{"formula": "LaNiNpO₆", "sg": "P3̄1c", "xc": "r2SCAN+U", "La 5d electron count per atom (filled states)": 1.0, "band center ε_5d − E_VBM of occupied La states [eV]": -2.95, "La 4f electron count per atom (filled states)": 0.2, "band center ε_4f − E_VBM of occupied La states [eV]": -1.90, "Ni 3d electron count per atom (filled states)": 8.2, "band center ε_3d − E_VBM of occupied Ni states [eV]": -2.60}
{"formula": "NdHo₃S₆", "sg": "P2₁/m", "xc": "DFT (r2SCAN)", "Nd 5d electron count per atom (filled states)": 1.8, "Ho 5d electron count per atom (filled states)": 1.8, "S 3p electron count per atom (filled states)": 4.7, "band center ε_3p − E_VBM of occupied S states [eV]": -2.19}
{"formula": "Y₄NiPd₃", "sg": "Pmm2", "xc": "DFT (r2SCAN)", "Y 4d electron count per atom (filled states)": 2.0, "occupied Y 4d band centre relative to EF [eV]": -2.13, "Ni 3d electron count per atom (filled states)": 8.9, "occupied Ni 3d band centre relative to EF [eV]": -1.58, "Pd 4d electron count per atom (filled states)": 9.3, "occupied Pd 4d band centre relative to EF [eV]": -3.49}
{"formula": "K₃Pm₃NpS₈", "sg": "R3̄m", "xc": "r2SCAN+rVV10", "K 3p electron count per atom (filled states)": 6.0, "band center ε_3p − E_VBM of occupied K states [eV]": -13.23, "Pm 5d electron count per atom (filled states)": 1.8, "Np 6d electron count per atom (filled states)": 2.3, "Np 5f electron count per atom (filled states)": 3.9, "band center ε_5f − E_VBM of occupied Np states [eV]": -0.79}
{"formula": "Tl₂VCl₅F", "sg": "I4mm", "xc": "r2SCAN+U+rVV10", "Cl 3p electron count per atom (filled states)": 5.4, "band center ε_3p − E_VBM of occupied Cl states [eV]": -2.22, "F 2p electron count per atom (filled states)": 5.4, "band center ε_2p − E_VBM of occupied F states [eV]": -4.83}
{"formula": "BaRh2GaGe", "sg": "I4mm", "xc": "DFT (r2SCAN)", "Ba 5p electron count per atom (filled states)": 5.9, "occupied Ba 5p band centre relative to EF [eV]": -13.39, "Rh 4d electron count per atom (filled states)": 8.4, "occupied Rh 4d band centre relative to EF [eV]": -2.49, "Ga 4s electron count per atom (filled states)": 1.4, "occupied Ga 4s band centre relative to EF [eV]": -6.36}
{"formula": "Ca₂Rh₄CuSb₃", "sg": "P4̄m2", "xc": "DFT (r2SCAN)", "Rh 4d electron count per atom (filled states)": 8.6, "occupied Rh 4d band centre relative to EF [eV]": -2.59, "Cu 3d electron count per atom (filled states)": 9.8, "occupied Cu 3d band centre relative to EF [eV]": -2.57, "Sb 5s electron count per atom (filled states)": 1.6, "occupied Sb 5s band centre relative to EF [eV]": -10.34}